DFT results

Formula  Symmetry  Method  Remark  Result
ScRhAuSn  I-4m2, No. 119  PET-OMat-S (machine-learned potential)  -  volume of the unit cell 146.1 Å³; number of atoms in the cell 8
Th2Pt2Au  P4/mbm, No. 127  r²SCAN  -  volume of the unit cell (10 atoms) 232.7 Å³
HfSnS2Se2  Cm, No. 8  rVV10  doubtful: it relaxed to a cell whose proportions differ from the given one's by over 8%  volume of the unit cell (12 atoms) 303.6 Å³; volume per atom 25.30 Å³
RhBi2  C2/m, No. 12  rev-vdW-DF2  -  volume of the unit cell (Z = 4) 314.0 Å³